DFT results

Compound	Symmetry	Functional	Shear modulus (Hill average) [GPa]	Young's modulus (Hill average) [GPa]	Poisson's ratio (Hill average)	Longitudinal speed of sound in a polycrystal [km/s]	Transverse speed of sound in a polycrystal [km/s]	Elastic Debye temperature [K]
monoclinic Al4RhIr	No. 12	MACE-MPA-0 (machine-learned potential)	82.42	213.8	0.297	6.029	3.240	444.7